Calculated properties

crystal, symmetry, method, result
Y2SbAs, I41/amd, r2SCAN+rVV10, theoretical density 5.75 g/cc; formation energy ΔEcp relative to the most competing phases 41 meV/atom; energy of cohesion 5.21 eV atom⁻¹; density of states at the Fermi level 0.10 per eV per atom
monoclinic Tl₃LaCu₂S₄, C2/m, r2SCAN+rVV10, theoretical density 6.81 g/cc; formation energy ΔEcp relative to the most competing phases 54 meV/atom; energy of cohesion 4.05 eV atom⁻¹
triclinic CuMnF₅, P1̄, r2SCAN, theoretical density 4.06 g/cc; formation energy ΔEcp relative to the most competing phases 28 meV/atom; energy of cohesion 4.03 eV atom⁻¹
rhombohedral LiFeCrOsO₆, R3, r2SCAN, theoretical density 6.55 g/cc; energy of cohesion 5.24 eV atom⁻¹